r2SCAN+rVV10 with HSE06 band edges run on cubic CsPbCl3(100)/rock-salt NiO(100) junction finished: valence offset (film less substrate) = 0.632 eV, conduction offset (film less substrate) = -2.44 eV